Computed values

Calculations on Cr5C2Se in Cmmm with r2SCAN yield a mass density of 5.78 g/cc, an energy relative to the most stable decomposition products of 152 meV per atom, a cohesive energy per atom of 4.43 eV atom⁻¹ and a density of states at the Fermi level of 0.26 per eV per atom.
Calculations on CsClF<sub>6</sub> in R-3m (-1% uniaxial deformation along [11-20]) with r2SCAN yield a mass density of 3.282 g/cc, an average nearest-neighbor distance of 1.974 angstrom, a minimum distance from Cl to its nearest neighbors of 1.795 angstrom and a longest Cl–neighbour distance in the first coordination sphere of 1.798 angstrom.
Calculations on La<sub>3</sub>SrSbSe<sub>4</sub> in P4/mmm with r2SCAN yield a mass density of 5.41 g/cc, an energy relative to the most stable decomposition products of 313 meV per atom, a cohesive energy per atom of 4.78 eV atom⁻¹ and a density of states at the Fermi level of 0.15 per eV per atom.
With r2SCAN, we obtain for CeRu2P2 in I4/mmm a mass density of 8.31 g/cc, an energy relative to the most stable decomposition products of -22 meV per atom, a cohesive energy per atom of 5.78 eV atom⁻¹ and a density of states at the Fermi level of 0.61 per eV per atom.
With r2SCAN, we obtain for MgAl2TiO6 in P-3m1 a mass density of 3.32 g/cc, an energy relative to the most stable decomposition products of 175 meV per atom and a cohesive energy per atom of 6.16 eV atom⁻¹.
With r2SCAN+rVV10, we obtain for Cd2SnSiP4 in I-4 a mass density of 4.46 g/cc, an energy relative to the most stable decomposition products of 3 meV per atom and a cohesive energy per atom of 3.36 eV atom⁻¹.
With r2SCAN+rVV10, we obtain for amorphous P10Se90 (remark: a learned potential made the glass) a ρ of 4.033 g/cc, a Young's modulus of elasticity of 12.355 GPa, an average CN of 2.103, a mean bond length of 2.336 angstrom and a formation energy of 0.080 eV atom⁻¹.
With r2SCAN+rVV10, we obtain for amorphous ZrLaO<sub>x</sub>N<sub>y</sub> (Zr:La = 85:15, O:N = 70:30) (remark: a learned potential made the glass) a ρ of 5.61 g/cc.
Calculations on amorphous W<sub>0.64</sub>Ta<sub>0.36</sub> with r2SCAN (remark: a learned potential made the glass; some cells are partly ordered) yield a ρ of 17.6 g/cc.
With r2SCAN, we obtain for Ni<sub>2</sub>ScLi<sub>3</sub> in Cm a mass density of 3.00 g/cc, an energy relative to the most stable decomposition products of 29 meV per atom, a cohesive energy per atom of 3.23 eV atom⁻¹ and a density of states at the Fermi level of 0.55 per eV per atom.
Calculations on AuTe2I in Pmma, #51 with r2SCAN+rVV10 yield a mass density of 7.76 g/cc, an energy relative to the most stable decomposition products of -21 meV per atom, a cohesive energy per atom of 2.69 eV atom⁻¹ and a density of states at the Fermi level of 0.08 per eV per atom.
With r2SCAN, we obtain for BaMn2Ru4O11 in C2/c a mass density of 6.78 g/cc, an energy relative to the most stable decomposition products of 24 meV per atom and a cohesive energy per atom of 5.25 eV atom⁻¹.
Calculations on PdTaGe in P6<sub>3</sub>mc with r2SCAN yield a mass density of 12.54 g/cc, an average nearest-neighbor distance of 2.606 angstrom, an a-axis lattice constant of 4.327 angstrom, a c lattice constant of 5.879 angstrom and a mean distance between the tantalum site and the 14 closest atoms of 2.908 angstrom.
With r2SCAN+U, we obtain for CaLa4Mo2O12 in C2/m a mass density of 5.65 g/cc and an energy relative to the most stable decomposition products of 25 meV per atom.
With r2SCAN+rVV10, we obtain for Sc<sub>2</sub>SeS<sub>2</sub> in Fdd2 (spin-paired calculation) a mass density of 3.53 g/cc and a cohesive energy per atom of 5.57 eV atom⁻¹.
With r2SCAN, we obtain for Sc<sub>4</sub>Se<sub>5</sub>S in C2/m a mass density of 4.23 g/cc, an energy relative to the most stable decomposition products of 91 meV per atom and a cohesive energy per atom of 5.09 eV atom⁻¹.
With HSE06, we obtain for GaHg<sub>2</sub>AgS<sub>2</sub>Se<sub>2</sub> in Cm a mass density of 6.479 g/cc, an average nearest-neighbor distance of 2.448 angstrom, an a-axis lattice constant of 15.22 angstrom, a cell parameter along the b axis of 4.096 angstrom, a c lattice constant of 7.288 angstrom and a cell angle beta (conventional cell) of 115.4 °.
With r2SCAN+rVV10, we obtain for HfC<sub>2</sub>N<sub>4</sub> in Pnnm a mass density of 4.18 g/cc, an energy relative to the most stable decomposition products of 88 meV per atom and a cohesive energy per atom of 6.50 eV atom⁻¹.
With r2SCAN, we obtain for FeTaAs in Pnma a mass density of 12.4 g/cc.
Calculations on BiNbLu<sub>2</sub>O<sub>8</sub> in C2 with r2SCAN yield a mass density of 8.787 g/cc, an average nearest-neighbor distance of 2.006 angstrom, an a-axis lattice constant of 7.203 angstrom, a cell parameter along the b axis of 10.91 angstrom, a c lattice constant of 5.151 angstrom and a cell angle beta (conventional cell) of 133.3 °.
With r2SCAN+rVV10, we obtain for amorphous SiCaZrO<sub>x</sub>N<sub>y</sub> (Si:Ca:Zr = 64:23:13, O:N = 56:44) (remark: a learned potential made the glass) a ρ of 3.27 g/cc.
With r2SCAN+rVV10, we obtain for amorphous Si73B16Al11 oxide (remark: a learned potential made the glass) a ρ of 2.170 g/cc, a Young's modulus of elasticity of 55.285 GPa, a mean cationic coordination number ⟨CN⟩ of 3.831, a mean bond length of 1.600 angstrom and a formation energy of -2.906 eV atom⁻¹.
Calculations on ZnTe<sub>2</sub> in Pa-3 with r2SCAN+rVV10 yield a mass density of 6.66 g/cc, an energy relative to the most stable decomposition products of 128 meV per atom and a cohesive energy per atom of 2.46 eV atom⁻¹.
Calculations on NbGaO<sub>4</sub> in P1 (ordered P1 structure with 65% unlike-atom pairs) with r2SCAN yield a mass density of 4.946 g/cc, an average nearest-neighbor distance of 1.842 angstrom, an a-axis lattice constant of 6.592 angstrom, a cell parameter along the b axis of 7.230 angstrom and a c lattice constant of 7.834 angstrom.
Calculations on CdLiCs<sub>2</sub>F<sub>6</sub> in Fm-3m with PBEsol yield a mass density of 5.143 g/cc, an average nearest-neighbor distance of 2.330 angstrom, an a-axis lattice constant of 8.639 angstrom and a mean interatomic distance between cesium and its 12 nearest neighbouring atoms of 3.054 angstrom.
With r2SCAN+rVV10, we obtain for amorphous B<sub>0.56</sub>Ca<sub>0.38</sub>Al<sub>0.06</sub>O<sub>1.31</sub> (remark: a learned potential made the glass) a ρ of 2.72 g/cc.
Calculations on amorphous W76La24 with r2SCAN (remark: a learned potential made the glass; the alloy has partly unmixed) yield a ρ of 13.2 g/cc.
Calculations on Tl<sub>2</sub>SiF<sub>6</sub> in P-3m1 with r2SCAN+rVV10 yield a mass density of 6.87 g/cc, an energy relative to the most stable decomposition products of -57 meV per atom and a cohesive energy per atom of 4.52 eV atom⁻¹. As measured, Tl2SiF6 (Fm-3m) has a density of 5.72 g/cm³.
With r2SCAN, we obtain for FePd8 in I4/mmm a mass density of 11.38 g/cc, an energy relative to the most stable decomposition products of -8 meV per atom, a cohesive energy per atom of 4.26 eV atom⁻¹ and a density of states at the Fermi level of 0.76 per eV per atom.
With r2SCAN, we obtain for Ru<sub>16</sub>Bi<sub>7</sub>AsO<sub>48</sub> in Cm a mass density of 7.15 g/cc, an energy relative to the most stable decomposition products of 67 meV per atom and a cohesive energy per atom of 4.70 eV atom⁻¹.
With HSE06, we obtain for GaY<sub>5</sub>N<sub>6</sub> in P2/m a mass density of 6.005 g/cc, an average nearest-neighbor distance of 2.344 angstrom, an a-axis lattice constant of 5.928 angstrom, a cell parameter along the b axis of 3.371 angstrom, a c lattice constant of 8.282 angstrom and a cell angle beta (conventional cell) of 91.49 °.
Calculations on amorphous Co68Ga20Zr12 with r2SCAN (remark: a learned potential made the glass) yield a ρ of 8.34 g/cc.